1. CuTi₃O (space group #63): DFT-r2SCAN intensity reflection coefficient at 450 nm 52 %, intensity reflection coefficient at 550 nm 53 %, intensity reflection coefficient at 633 nm 57 %, intensity reflection coefficient at 650 nm 57 %
2. Pt₄Rh₃Ni (space group #139): DFT-r2SCAN intensity reflection coefficient at 450 nm 72 %, intensity reflection coefficient at 550 nm 75 %, intensity reflection coefficient at 633 nm 77 %, intensity reflection coefficient at 650 nm 77 %
3. AgMg₃Sr₂ (space group #166): DFT-r2SCAN intensity reflection coefficient at 450 nm 68 %, intensity reflection coefficient at 550 nm 80 %, intensity reflection coefficient at 633 nm 80 %, intensity reflection coefficient at 650 nm 80 %
4. NiCa₃Ge₃ (space group #12): DFT-r2SCAN intensity reflection coefficient at 450 nm 44 %, intensity reflection coefficient at 550 nm 42 %, intensity reflection coefficient at 633 nm 42 %, intensity reflection coefficient at 650 nm 41 %
5. LaIrSiP (space group P4/nmm): DFT-r2SCAN intensity reflection coefficient at 450 nm 44 %, intensity reflection coefficient at 550 nm 40 %, intensity reflection coefficient at 633 nm 37 %, intensity reflection coefficient at 650 nm 37 %
6. Sn₄AuAs₂ (space group #2): r2SCAN+rVV10 intensity reflection coefficient at 450 nm 63 %, intensity reflection coefficient at 550 nm 66 %, intensity reflection coefficient at 633 nm 67 %, intensity reflection coefficient at 650 nm 68 %
7. ZnAu₄Mg₂Ge (space group #166): DFT-r2SCAN intensity reflection coefficient at 450 nm 78 %, intensity reflection coefficient at 550 nm 76 %, intensity reflection coefficient at 633 nm 73 %, intensity reflection coefficient at 650 nm 73 %
8. Sr2N (space group P-3m1): r2SCAN+rVV10 intensity reflection coefficient at 450 nm 27 %, intensity reflection coefficient at 550 nm 21 %, intensity reflection coefficient at 633 nm 19 %, intensity reflection coefficient at 650 nm 19 %
9. Cu₂Pd₂LaCa (space group #164): DFT-r2SCAN intensity reflection coefficient at 450 nm 51 %, intensity reflection coefficient at 550 nm 49 %, intensity reflection coefficient at 633 nm 46 %, intensity reflection coefficient at 650 nm 46 %
10. Au₂Pt₂Ca₅ (space group #64): DFT-r2SCAN intensity reflection coefficient at 450 nm 38 %, intensity reflection coefficient at 550 nm 54 %, intensity reflection coefficient at 633 nm 55 %, intensity reflection coefficient at 650 nm 55 %
11. Y3Pd2Zn3 (space group P-62m): DFT-r2SCAN intensity reflection coefficient at 450 nm 51 %, intensity reflection coefficient at 550 nm 51 %, intensity reflection coefficient at 633 nm 60 %, intensity reflection coefficient at 650 nm 62 %
12. ScY₃CSb₂ (space group #71): DFT-r2SCAN intensity reflection coefficient at 450 nm 39 %, intensity reflection coefficient at 550 nm 32 %, intensity reflection coefficient at 633 nm 29 %, intensity reflection coefficient at 650 nm 29 %
13. Sr₂Pd₄Ge₃Bi (space group #115): DFT-r2SCAN intensity reflection coefficient at 450 nm 37 %, intensity reflection coefficient at 550 nm 63 %, intensity reflection coefficient at 633 nm 68 %, intensity reflection coefficient at 650 nm 68 %
14. FeNiAu2 (space group P4mm): DFT-r2SCAN intensity reflection coefficient at 450 nm 57 %, intensity reflection coefficient at 550 nm 62 %, intensity reflection coefficient at 633 nm 62 %, intensity reflection coefficient at 650 nm 63 %
15. Sr2RhAgC (space group P4/mmm): DFT-r2SCAN intensity reflection coefficient at 450 nm 45 %, intensity reflection coefficient at 550 nm 49 %, intensity reflection coefficient at 633 nm 52 %, intensity reflection coefficient at 650 nm 51 %
16. beta-HgS (space group #216): r2SCAN+rVV10 intensity reflection coefficient at 450 nm 31 %, intensity reflection coefficient at 550 nm 27 %, intensity reflection coefficient at 633 nm 26 %, intensity reflection coefficient at 650 nm 26 %
17. ZnNiScY (space group #216): DFT-r2SCAN intensity reflection coefficient at 450 nm 46 %, intensity reflection coefficient at 550 nm 40 %, intensity reflection coefficient at 633 nm 40 %, intensity reflection coefficient at 650 nm 40 %
18. SrGaGe (space group Imm2): DFT-r2SCAN intensity reflection coefficient at 450 nm 42 %, intensity reflection coefficient at 550 nm 39 %, intensity reflection coefficient at 633 nm 32 %, intensity reflection coefficient at 650 nm 33 %
19. TmCoSi2 (space group Cmcm): DFT-r2SCAN intensity reflection coefficient at 450 nm 39 %, intensity reflection coefficient at 550 nm 38 %, intensity reflection coefficient at 633 nm 45 %, intensity reflection coefficient at 650 nm 47 %
20. ZnAg₂Y₆ (space group #71): DFT-r2SCAN intensity reflection coefficient at 450 nm 53 %, intensity reflection coefficient at 550 nm 56 %, intensity reflection coefficient at 633 nm 56 %, intensity reflection coefficient at 650 nm 57 %
21. PuBrCl (space group P3m1): r2SCAN+rVV10 intensity reflection coefficient at 450 nm 11 %, intensity reflection coefficient at 550 nm 13 %, intensity reflection coefficient at 633 nm 17 %, intensity reflection coefficient at 650 nm 20 %
22. BaPdIn (space group C2/m): DFT-r2SCAN intensity reflection coefficient at 450 nm 46 %, intensity reflection coefficient at 550 nm 55 %, intensity reflection coefficient at 633 nm 59 %, intensity reflection coefficient at 650 nm 61 %
23. In₂ZnAu (space group #38): DFT-r2SCAN intensity reflection coefficient at 450 nm 81 %, intensity reflection coefficient at 550 nm 84 %, intensity reflection coefficient at 633 nm 84 %, intensity reflection coefficient at 650 nm 83 %
24. Sn₃InBa₂ (space group #8): DFT-r2SCAN intensity reflection coefficient at 450 nm 47 %, intensity reflection coefficient at 550 nm 45 %, intensity reflection coefficient at 633 nm 42 %, intensity reflection coefficient at 650 nm 43 %